First-principles data

| Compound | Symmetry | Functional | Result |
|---|---|---|---|
| Sr2Cu2ZrS5 | C2/m, monoclinic | DFT (r2SCAN) | mean Bader basin volume V_Bader of Sr 18.4 Å³; mean Bader basin volume V_Bader of Cu 12.8 Å³; mean Bader basin volume V_Bader of Zr 12.7 Å³; mean Bader basin volume V_Bader of S 26.4 Å³ |
| RbNa3SnO4 | I41/a | DFT (r2SCAN) | mean Bader basin volume V_Bader of Rb 26.5 Å³; mean Bader basin volume V_Bader of Na 9.2 Å³; mean Bader basin volume V_Bader of Sn 14.4 Å³; mean Bader basin volume V_Bader of O 21.0 Å³ |
| Ca2Zn4InGa3 | P-4m2, tetragonal | DFT (r2SCAN) | mean Bader basin volume V_Bader of Ca 14.7 Å³; mean Bader basin volume V_Bader of Zn 19.2 Å³; mean Bader basin volume V_Bader of In 24.0 Å³; mean Bader basin volume V_Bader of Ga 22.1 Å³ |
| Au2ZnIn2 | Pmmn | DFT (r2SCAN) | mean Bader basin volume V_Bader of Au 23.8 Å³; mean Bader basin volume V_Bader of Zn 14.4 Å³; mean Bader basin volume V_Bader of In 20.1 Å³ |
| V12AlSb3 | Pmmm, orthorhombic | DFT (r2SCAN) | mean Bader basin volume V_Bader of V 12.6 Å³; mean Bader basin volume V_Bader of Al 13.5 Å³; mean Bader basin volume V_Bader of Sb 22.6 Å³ |
| Ba2CaPt4Sb3 | P-4m2 | r2SCAN+rVV10 | mean Bader basin volume V_Bader of Ba 25.7 Å³; mean Bader basin volume V_Bader of Ca 13.3 Å³; mean Bader basin volume V_Bader of Pt 26.8 Å³; mean Bader basin volume V_Bader of Sb 23.9 Å³ |
| LaAuGa | Imm2, orthorhombic | DFT (r2SCAN) | mean Bader basin volume V_Bader of La 22.2 Å³; mean Bader basin volume V_Bader of Au 27.5 Å³; mean Bader basin volume V_Bader of Ga 19.9 Å³ |
| Cs2Pt(IO3)6 | R-3, rhombohedral | DFT (r2SCAN) | mean Bader basin volume V_Bader of Cs 32.4 Å³; mean Bader basin volume V_Bader of Pt 12.4 Å³; mean Bader basin volume V_Bader of I 17.3 Å³; mean Bader basin volume V_Bader of O 15.6 Å³ |
| Ca2V2O7(O2) | C2/c, monoclinic | DFT (r2SCAN) | mean Bader basin volume V_Bader of Ca 12.1 Å³; mean Bader basin volume V_Bader of V 7.6 Å³; mean Bader basin volume V_Bader of O 16.9 Å³ |
| Ti3CO2 | Fddd, orthorhombic | DFT (r2SCAN) | mean Bader basin volume V_Bader of Ti 8.4 Å³; mean Bader basin volume V_Bader of C 12.0 Å³; mean Bader basin volume V_Bader of O 11.2 Å³ |
| LaY3Ga4 | P4/mmm, tetragonal | DFT (r2SCAN) | mean Bader basin volume V_Bader of La 23.9 Å³; mean Bader basin volume V_Bader of Y 17.6 Å³; mean Bader basin volume V_Bader of Ga 28.4 Å³ |
| Ta2NbP | Cmcm | DFT (r2SCAN) | mean Bader basin volume V_Bader of Ta 16.4 Å³; mean Bader basin volume V_Bader of Nb 15.8 Å³; mean Bader basin volume V_Bader of P 17.1 Å³ |
| FrKTe5 | Cm, monoclinic | r2SCAN+rVV10 | mean Bader basin volume V_Bader of Fr 41.5 Å³; mean Bader basin volume V_Bader of K 24.8 Å³; mean Bader basin volume V_Bader of Te 43.2 Å³ |
| HgO | P3_221, trigonal | r2SCAN+rVV10 | mean Bader basin volume V_Bader of Hg 19.8 Å³; mean Bader basin volume V_Bader of O 12.2 Å³ |
| Ta2Ge | Pnma | DFT (r2SCAN) | mean Bader basin volume V_Bader of Ta 16.2 Å³; mean Bader basin volume V_Bader of Ge 18.2 Å³ |
| NiAs-type AlAs | - | DFT (r2SCAN) | mean Bader basin volume V_Bader of Al 6.7 Å³; mean Bader basin volume V_Bader of As 29.5 Å³ |